Simulation summary

Pr5Ga3 (I4/mcm); r2SCAN meta-GGA; D(E_F) 0.74 per eV per atom
CoLa4N (C2/m); r²SCAN+rVV10; D(E_F) 0.73 per eV per atom
Al4PtNi3 (R3); r2SCAN meta-GGA; D(E_F) 0.23 per eV per atom
Pt2NiSc3 (P4/mmm); r2SCAN meta-GGA; D(E_F) 0.58 per eV per atom
Ba6IrPd2 (Pnnm); r2SCAN meta-GGA; D(E_F) 0.64 per eV per atom
La2AuZn7 (P-4m2); r2SCAN meta-GGA; D(E_F) 0.78 per eV per atom
AlPt2Pd8 (C2/m); r2SCAN meta-GGA; D(E_F) 1.24 per eV per atom
SnInPtCa (Cmc21); r2SCAN meta-GGA; D(E_F) 0.29 per eV per atom
Pt4HfCa2Ge3 (P-4m2); r2SCAN meta-GGA; D(E_F) 0.54 per eV per atom
Y4SiTeSe2 (P2/m); r²SCAN+rVV10; D(E_F) 0.33 per eV per atom
RhSc2As2 (P63/mmc); r2SCAN meta-GGA; D(E_F) 0.25 per eV per atom
Zn5Au4Ni (P4/mmm); r2SCAN meta-GGA; D(E_F) 0.29 per eV per atom
Ga2ZnCu4Sc (R-3m); r2SCAN meta-GGA; D(E_F) 0.43 per eV per atom
NiCeLaSe4 (P21/m); r2SCAN meta-GGA; D(E_F) 0.47 per eV per atom
MnBi2Tl3Se6 (C2/m); r²SCAN+rVV10; D(E_F) 0.31 per eV per atom
ScZrPdPt (F-43m); r2SCAN meta-GGA; D(E_F) 0.81 per eV per atom
Y10Si6B (P-31m); r2SCAN meta-GGA; D(E_F) 0.44 per eV per atom
Y3PtIn3Sn2 (P-62m); r2SCAN meta-GGA; D(E_F) 0.49 per eV per atom
filled skutterudite Fe4LaSb12; r2SCAN meta-GGA; D(E_F) 0.23 per eV per atom
Y3MnGa12 (P4/mmm); r2SCAN meta-GGA; D(E_F) 0.37 per eV per atom
Y11Si10 (I4/mmm); r2SCAN meta-GGA; D(E_F) 0.52 per eV per atom
Al2Ni3B2 (Cmmm); r2SCAN meta-GGA; D(E_F) 0.26 per eV per atom
ScBaSi (P4/nmm); r2SCAN meta-GGA; D(E_F) 0.44 per eV per atom
FeTa3N (Cmcm); r2SCAN meta-GGA; D(E_F) 0.57 per eV per atom